With DFT (r2SCAN), we obtain for Be<sub>6</sub>TeS<sub>5</sub> (space group P3m1) a net moment per formula unit of 0.00 μB. With r2SCAN+rVV10, we obtain for Hf2Te3 (space group R-3) a net moment per formula unit of 0.00 μB. With OFR2, we obtain for HfTa2Fe3 (space group P4/mmm) a net moment per formula unit of 1.96 μB. With DFT (r2SCAN), we obtain for Ni<sub>3</sub>ZnGa<sub>2</sub> (space group P-6m2) a net moment per formula unit of 0.00 μB.